Formula & Space group & Method & Refractive index in the long-wavelength limit & High-frequency dielectric constant ε$_∞$ & Optical constant n at 589 nm & Birefringence Δn at long wavelengths & Optical anisotropy Δn (589 nm) & ν$_d$ \\
\hline
CsNaSeO4 & P63 & r2SCAN shifted to the HSE06 gap & 1.55 & 2.40 & 1.56 & 0.005 & 0.005 & 57 \\